{"formula": "PdAg2Sn", "sg": "Fm-3m", "xc": "LAK", "conventional cell volume [Å³]": 314.3, "number of atoms in the cell": 16}
{"formula": "Hg4STe3", "sg": "C2/m", "xc": "DFT-PBEsol", "conventional cell volume [Å³]": 406.7, "number of formula units Z": 2}
{"formula": "CoAsS6", "sg": "P63", "xc": "DFT-PBE", "conventional cell volume [Å³]": 373.0, "number of atoms in the cell": 16, "volume per atom [Å³]": 23.31}
{"formula": "SrH2PbO2BrCl", "sg": "Cm", "xc": "PBEsol+D3(BJ)", "conventional cell volume [Å³]": 276.1, "number of atoms in the cell": 16}
{"formula": "Ba3WO6", "sg": "Fm-3m", "xc": "DFT (LDA)", "conventional cell volume [Å³]": 670.4, "number of atoms in the cell": 40}
{"formula": "C14H8Se2", "sg": "P21/c", "xc": "r2SCAN+rVV10", "conventional cell volume (Z = 2) [Å³]": 547.2, "volume per atom [Å³]": 11.40}
{"formula": "HfFeCoGa", "sg": "F-43m", "xc": "DFT-PBEsol", "conventional cell volume [Å³]": 207.7, "number of formula units Z": 4}
{"formula": "Ta6MoW4Fe", "sg": "Imm2", "xc": "DFT-HSE06", "conventional cell volume [Å³]": 391.7, "number of formula units Z": 2}
{"formula": "Cu4PbGeS4Se2", "sg": "Cm", "xc": "r2SCAN+rVV10", "conventional cell volume (Z = 2) [Å³]": 489.0, "volume per atom [Å³]": 20.37}
{"formula": "YZnAsO", "sg": "R-3m", "xc": "DFT-r2SCAN", "conventional cell volume (hexagonal axes, Z = 6) [Å³]": 417.3}
{"formula": "Sc2PS", "sg": "P4/mmm", "xc": "DFT-r2SCAN", "conventional cell volume [Å³]": 72.96, "number of atoms in the cell": 4, "volume per atom [Å³]": 18.24}
{"formula": "Sn3Sb2", "sg": "Pn-3m", "xc": "DFT-PBEsol", "conventional cell volume (Z = 2) [Å³]": 351.5, "volume per atom [Å³]": 35.15}